Calculated properties

1. CaLaCrTaO6 (Pc): r2SCAN+U and HSE06 maximum thickness-shear electromechanical coupling coefficient k² 0.5 %, maximum effective transverse piezoelectric coefficient e$_{31}$,f 0.38 C m⁻², max. energy harvesting FoM 0.75 GPa
2. AgCrP$_2$Se$_6$ (C2, No. 5): r2SCAN+rVV10 and PBEsol+U maximum thickness-shear electromechanical coupling coefficient k² 0.1 %, maximum effective transverse piezoelectric coefficient e$_{31}$,f 0.08 C m⁻², max. energy harvesting FoM 0.04 GPa
3. CoGaTeO6 (P42nm): r2SCAN+U maximum thickness-shear electromechanical coupling coefficient k² 0.2 %, maximum effective transverse piezoelectric coefficient e$_{31}$,f 0.21 C m⁻², max. energy harvesting FoM 0.45 GPa
4. RbLiCrO4 (P63): r2SCAN maximum thickness-shear electromechanical coupling coefficient k² 2.9 %, maximum effective transverse piezoelectric coefficient e$_{31}$,f 0.24 C m⁻², max. energy harvesting FoM 1.1 GPa